First-principles data

At the r2SCAN+U+rVV10 level, MnNbBr$_4$Cl$_2$ (C2, monoclinic) shows a unit-cell volume of 446.1 Å³ and a number of atoms in the cell of 16. According to DFT (LDA), Y$_2$PtCu (Amm2, orthorhombic) has a unit cell volume (8 atoms) of 163.9 Å³. According to rev-vdW-DF2, Pt$_2$ZnGa$_2$ (P-3m1, trigonal) has a cell volume of 82.13 Å³ and a number of formula units Z of 1. At the rigid-ion Morse (force field) level, Sr$_2$ZnO$_3$ (Immm, orthorhombic) shows a unit cell volume of 179.7 Å³ and a number of formula units Z of 2. At the r2SCAN+SOC level, CaCu$_2$Sn (P4/mmm, tetragonal) shows a unit-cell volume (Z = 1) of 76.08 Å³. According to HISS, Cr3Si-type Nb$_3$Al has a cell volume of 137.5 Å³ and a number of formula units Z of 2. According to revTPSS, HgZn$_3$O$_4$ (P-4m2, tetragonal) has a conventional cell volume of 105.8 Å³ and a number of formula units Z of 1. According to DFT-r2SCAN, Y$_4$GaScN$_6$ (C2/m, monoclinic) has a unit-cell volume (24 atoms) of 322.0 Å³ and a volume per atom of 13.42 Å³. According to DFT-PBEsol, CoCuAl (F-43m) has a cell volume of 162.6 Å³, a number of formula units Z of 4 and a volume per atom of 13.55 Å³. According to r2SCAN+rVV10, RbAgPaTe3 (P21/m) has a unit cell volume (Z = 2) of 429.4 Å³. According to MACE-MPA-0 (machine-learned potential), CoPd2Ni (Cm) has a unit cell volume of 106.9 Å³ and a number of atoms in the cell of 8. At the DFT-PBEsol level, WTe$_3$O$_{12}$ (R-3, rhombohedral) shows a volume of the conventional unit cell (hexagonal axes) of 572.8 Å³ and a number of formula units Z of 3.